Calculated properties

| Compound | Space group | System | Method | Remark | Result |
|---|---|---|---|---|---|
| Bi$_{2}$(SO$_{4}$)(TeO$_{3}$)$_{2}$ | C2/c | Cl-on-O substitution (Cl$_{\mathrm{O}}$), 8f site, fractional coordinates 0.2, 0.27, 0.62 | r2SCAN with HSE06 band edges | further charges may be stable | E$_{ZPL}$ (hole capture, initial charge 0) 3.06 eV; Franck–Condon shift for hole capture at charge 0 1.33 eV; mean energy of the phonons coupled to hole capture by a centre of charge 0 42 meV; lower bound on the Huang–Rhys factor S for hole capture in charge state 0 31.4; classical hole capture barrier from the configuration coordinate diagram (initial charge 0) 0.56 eV; peak emission energy E$_{em}$ for hole capture at charge 0 (if radiative) 1.73 eV |
| intermetallic Ti$_{4}$TaRh$_{3}$ | P4/mmm | - | r²SCAN | - | electronic density of states N(E$_{F}$) with SO coupling 0.97 per eV per atom; E$_{coh}$ with spin-orbit coupling 5.86 eV/atom |
| BaSr$_{5}$Te$_{6}$ (barium strontium telluride) | C2/m | - | r2SCAN+rVV10 | - | largest phonon frequency in the Brillouin zone 164 cm⁻¹; ω$_{LO}$,max at Γ 164 cm⁻¹; DOS-weighted average phonon frequency ω$_{av}$ 95 cm⁻¹; θ$_{D}$ (from mean phonon frequency) 182 K; largest phonon band gap 0 cm⁻¹; ZPVE 17.7 meV atom⁻¹ |
| Sc$_{6}$SbAs$_{2}$Se$_{3}$ | C2/m | 121Sb Mössbauer effect | r²SCAN | - | Sb Mössbauer isomer shift with respect to InSb 1.50 mm/s; eQV_zz(Sb) 0.42 mm/s; electric field gradient V$_{zz}$ at Sb -0.95 ×10²¹ V/m²; electric field gradient asymmetry η at the antimony nucleus 0.65 |
| Ag2Pd2AuSn | P1 | - | GGA-PBEsol | - | atomic volume 16.6 A^3/atom |
| Sc2Ru5InSi2 | P4/mbm | - | r²SCAN | - | imaginary part of the interband dielectric function at 3 eV 18; imaginary part of the interband dielectric function at 5 eV 8.8 |
| Rh2FeSb | I4/mmm | - | r²SCAN | - | unscreened plasma frequency 5.20 eV; RMS Fermi velocity 5.74 ×10⁵ m/s; ρλ 12.2 ×10⁻¹⁶ Ω m²; ω$_{p}$,min 4.57 eV; highest plasma frequency ω$_{p}$ in any direction 6.28 eV; ρλ along the most favorable axis 9.95 ×10⁻¹⁶ Ω m² |
| Cu$_{2}$ZrP$_{2}$ (copper zirconium phosphide) | P$\bar{3}$m1 | - | HSE | - | minimum optical phonon frequency ω$_{min}$ at the Γ point (imaginary modes negative) 111.2 cm⁻¹ |